DFT results

| compound | space group | case | theory | remark | result |
|---|---|---|---|---|---|
| Na3VO2(HIO6)·5H2O | P-1 | - | r²SCAN+rVV10 | - | E above hull 0.0 meV per atom; atomization energy per atom 3.84 eV per atom; ρ_calc 2.79 g cm⁻³; formation energy with SOC -1.339 eV per atom |
| monoclinic Sc5HfAs6 | C2/m | - | DFT-r2SCAN | - | volume 20.3 Å^3/atom |
| monoclinic ScAl3N4 | Cm | v_Sc | DFT-HSE06 | further charges may be stable | (3+/2+) level relative to the valence band maximum 1.36 eV; (3+/2+) level's depth below the conduction band minimum 3.67 eV; (2+/0) level relative to the valence band maximum 1.73 eV; (2+/0) level's depth below the conduction band minimum 3.29 eV; (0/-) level relative to the valence band maximum 2.14 eV; (0/-) level's depth below the conduction band minimum 2.88 eV |
| orthorhombic Hf2SnNbO8 | Cmm2 | - | PET-OMat-S (machine-learned potential) | - | lowest optical phonon frequency at Γ (imaginary shown as negative) 98.52 cm⁻¹ |
| tetragonal Li2ZnGeS4 | I-42m | - | DFT-PBEsol | doubtful | directional harmonic mean hole mass ⟨1/mh*⟩⁻¹ 1.309 m_0 |
| triclinic C16H12Br2N4Zn | P-1 | - | r²SCAN+rVV10 | - | mean Bader effective charge QB of Zn 1.12 e; mean Bader effective charge QB of C 0.13 e; mean Bader effective charge QB of N -0.80 e; mean Bader effective charge QB of H 0.10 e; mean Bader effective charge QB of Br -0.64 e |
| trigonal La3Rh4Bi2Sb2 | P-3m1 | - | DFT-r2SCAN | - | unscreened Drude plasma energy 2.91 eV; lowest bare plasma energy over all polarisations 1.71 eV; lowest-energy plasmon 12.69 eV; percentage of solar radiation absorbed by an opaque slab 48 %; T_lum (film thickness 10 nm) 25 %; hyperbolic window width 0.00 eV |
| tetragonal MgCuAg | P4/nmm | - | DFT-r2SCAN | - | reflectivity at 450 nm 59 %; reflectivity at 550 nm 68 %; reflectivity at 633 nm 87 %; reflectivity at 650 nm 89 % |
| Hf2NiAu3 | P4mm | - | DFT-r2SCAN | - | modulus of rigidity (G) 63.4 GPa; modulus of elasticity 170 GPa; ν 0.34; ρ_calc 16.1 g cm⁻³; bulk modulus B 174 GPa; universal anisotropic index 1.5 |
| beta-gallium oxide | C2/m | v_Ga | DFT-r2SCAN | v_Ga(+1) can rearrange into a lower defect; the host may rearrange around v_Ga(+1); v_Ga can rearrange into a lower defect | (+/-) level relative to the valence band maximum 0.55 eV |
| PtCu2Au2 | Cmmm | - | DFT-r2SCAN | - | DOS at the Fermi level 0.32 per eV per atom |
| ferroelectric orthorhombic hafnium oxide | - | v_O–v_Hf center | DFT-r2SCAN | v_Hf–v_O(-4) may not be converged | metastable (4-/5-) level relative to the valence band maximum 4.98 eV |